* polar orthorhombic HfO2 (space group Pca21, orthorhombic), complex of a vacant Hf site and a Si dopant on a Hf site: HSE (remark: the host may rearrange around Si_Hf–v_Hf(0); v_Hf(0) can rearrange into a lower defect; the host may rearrange around v_Hf(0); v_Hf can rearrange into a lower defect) complex binding energy for Si_Hf^{0} + Va_Hf^{0} -> (Si_Hf-Va_Hf)^{0} (> 0 is attractive) 1.28 eV
* 4H-SiC (space group P63mc), Si on C's site next to interstitial C: r²SCAN complex binding energy for Si_C^{0} + C_i^{0} -> (Si_C-C_i)^{0} (> 0 is attractive) 1.18 eV
* hexagonal La2O3, complex of a vacant La site and an Y dopant on a La site: HSE (remark: the host may rearrange around Y_La–v_La(0); the host may rearrange around v_La(0)) complex binding energy for Y_La^{0} + Va_La^{0} -> (Y_La-Va_La)^{0} (> 0 is attractive) 0.24 eV
* CuAu-I ordered In0.5Ga0.5As, complex of interstitial H and a S dopant on an As site, alloy with ordered site occupancy: HSE complex binding energy for S_As^{+1} + H_i^{+1} -> (S_As-H_i)^{+2} (> 0 is attractive) -0.32 eV, complex binding energy for S_As^{+1} + H_i^{+1} + 2 e⁻ -> (S_As-H_i)^{0} (> 0 is attractive) 0.38 eV
* rutile SnO2, complex of a N dopant on an O site and an Al dopant on a Sn site: HSE (remark: N_O(+4) may not be converged; the host may rearrange around N_O(+4)) complex binding energy for Al_Sn^{0} + N_O^{+4} -> (Al_Sn-N_O)^{+4} (> 0 is attractive) 4.49 eV
* InGaZnO4 (indium gallium zinc oxide) (space group P2/m, monoclinic), complex of a vacant Zn site and a Sn dopant on an In site, alloy with ordered site occupancy: HSE (remark: Sn_In–v_Zn can rearrange into a lower defect) complex binding energy for Sn_In^{+1} + Va_Zn^{-2} -> (Sn_In-Va_Zn)^{-1} (> 0 is attractive) 0.71 eV
* α-quartz SiO2, complex of a vacant O site and a C dopant on an O site: PBE0 (remark: the host may rearrange around C_O–v_O(+4); C_O–v_O(+4) may not be converged) complex binding energy for C_O^{+2} + Va_O^{+2} -> (C_O-Va_O)^{+4} (> 0 is attractive) -2.19 eV
* ordered Hf0.5Zr0.5O2 (space group Pc, monoclinic), zirconium–oxygen divacancy, alloy with ordered site occupancy: HSE (remark: the host may rearrange around v_O–v_Zr(+2); a lower state of v_O–v_Zr(+2) may be missing; v_Zr(0) can rearrange into a lower defect; the host may rearrange around v_Zr(0); v_Zr can rearrange into a lower defect) complex binding energy for Fermi level at the host's own trapped hole's level (> 0 is attractive) 1.44 eV
* monoclinic ZrO2 (space group P21/c), N on O's site next to Ti on Zr's site: HSE (remark: the host may rearrange around N_O(+3)) complex binding energy for N_O^{+3} + Ti_Zr^{0} -> (N_O-Ti_Zr)^{+3} (> 0 is attractive) 1.31 eV
* fluorite CaF2, complex of interstitial H and interstitial H: PBE0 complex binding energy for H_i^{+1} + H_i^{+1} -> (H_i-H_i)^{+2} (> 0 is attractive) -0.45 eV, complex binding energy for H_i^{-1} + H_i^{+1} -> (H_i-H_i)^{0} (> 0 is attractive) 3.75 eV, complex binding energy for H_i^{-1} + H_i^{-1} -> (H_i-H_i)^{-2} (> 0 is attractive) -0.15 eV
* monoclinic Ga2O3, complex of a vacant Ga site and an Al dopant on a Ga site: HSE (remark: Al_Ga–v_Ga(+1) can rearrange into a lower defect; Al_Ga–v_Ga can rearrange into a lower defect; v_Ga(+2) can rearrange into a lower defect; the host may rearrange around v_Ga(+2); v_Ga can rearrange into a lower defect) complex binding energy for Fermi level at the host's own trapped hole's level (> 0 is attractive) -1.00 eV
* diamond cubic Si (space group Fd-3m), Al on Si's site next to P on Si's site: r²SCAN complex binding energy for Al_Si^{-1} + P_Si^{+1} -> (Al_Si-P_Si)^{0} (> 0 is attractive) 0.87 eV
* AlN (aluminum nitride), complex of interstitial H and a C dopant on a N site: HSE (remark: C_N–H_i(+4) may not be converged; C_N(+5) may not be converged) complex binding energy for Fermi energy at the valence band edge (> 0 is attractive) -0.28 eV
* GaAs (gallium arsenide), complex of a Ga antisite on the As site and a B dopant on a Ga site: HSE (remark: B_Ga–Ga_As can rearrange into a lower defect) complex binding energy for B_Ga^{0} + Ga_As^{+1} -> (B_Ga-Ga_As)^{+1} (> 0 is attractive) 0.54 eV, complex binding energy for B_Ga^{0} + Ga_As^{0} -> (B_Ga-Ga_As)^{0} (> 0 is attractive) 0.55 eV, complex binding energy for B_Ga^{0} + Ga_As^{-1} -> (B_Ga-Ga_As)^{-1} (> 0 is attractive) 0.46 eV
* GaN (gallium nitride), complex of a Mg dopant on a Ga site and an As dopant on a N site: r²SCAN (remark: As_N–Mg_Ga can rearrange into a lower defect) complex binding energy for As_N^{+1} + Mg_Ga^{-1} -> (As_N-Mg_Ga)^{0} (> 0 is attractive) 0.61 eV, complex binding energy for As_N^{0} + Mg_Ga^{-1} -> (As_N-Mg_Ga)^{-1} (> 0 is attractive) -0.19 eV
* β-Si3N4, complex of an O dopant on a N site and a B dopant on a Si site: HSE (remark: the host may rearrange around O_N(-3); some electrons of O_N(-3) may be the host's own) complex binding energy for Fermi energy at the conduction band edge (> 0 is attractive) -1.54 eV